When a Se-for-O substitution (next to 1 Ga and 2 Ge) in α-Ga4GeO8 (C2/m, No. 12) (site fraction 1/24) is calculated with HSE06, the a is 12.18 Å, the unit-cell parameter b is 3.028 Å, the cell parameter along the c axis is 9.569 Å, the avg. dopant–NN distance (3 neighbors) is 2.388 Å and the relative change in volume per atom is 2.084 %.
We ran r2SCAN on Al2CuF2O7Si2 (Pnma, No. 62) and found that its E above hull is 7 meV per atom, its energy of cohesion is 5.96 eV atom⁻¹ and its mass density is 3.63 g/cm³.
We ran r2SCAN on BaP2S8Te (R-3, No. 148) and found that its E above hull is 85 meV per atom, its energy of cohesion is 3.45 eV atom⁻¹, its mass density is 3.41 g/cm³ and its ΔEf with SOC is -0.557 eV atom⁻¹.
When LaAg8Al4 (I4/mmm) is calculated with r2SCAN, the absorption cross section per unit volume of a small sphere in water from 400 to 700 nm is 20 μm²/μm³ and the absorption cross section per unit volume of a small sphere in water from 700 to 1350 nm is 4.2 μm²/μm³.
When AsGa7N2P4 (R3m, No. 160) is calculated with PBEsol, the shear modulus (VRH average) is 48.23 GPa, the VRH Young's modulus is 123.4 GPa, the stiffness matrix element C11 is 154.6 GPa, the stiffness matrix element C12 is 63.70 GPa, the stiffness matrix element C13 is 50.69 GPa and the stiffness matrix element C33 is 200.0 GPa.
We ran r2SCAN on K3Ca(CO3)(PO4) (P21/m) and found that its C–O nearest-neighbor distance is 1.28 Å, its P–O nearest-neighbor distance is 1.54 Å, its Ca–O nearest-neighbor distance is 2.26 Å and its K–O nearest-neighbor distance is 2.68 Å.
We ran r2SCAN on Pd4InSn (C2/m) and found that its mean atomic volume is 16.6 Å³/atom.
We ran HSE06+SOC on p-type carriers in wurtzite aluminum monophosphide (P63mc, No. 186) and found that its max. power factor/τ (Seebeck magnitude ≥ 100 μV/K, T = 300 K) is 7.9 ×10¹⁰ W/(m K² s).
When CePaTe4 (Imm2, No. 44) is calculated with r2SCAN+rVV10, the mean atomic volume is 31.4 Å³/atom.
We ran PBEsol on H6InLiRu (P312, No. 149) and found that its calculated VBM–CBM gap is 1.67 eV.
We ran PBEsol on BiCu2LaO2Se2 (P4mm, No. 99) and found that its bulk modulus K is 86 GPa.
When AgBr2Cl2Rb2 (Pmm2, No. 25) is calculated with r2SCAN+rVV10, the E above hull is 50 meV per atom, the energy of cohesion is 2.91 eV atom⁻¹ and the mass density is 3.50 g/cm³.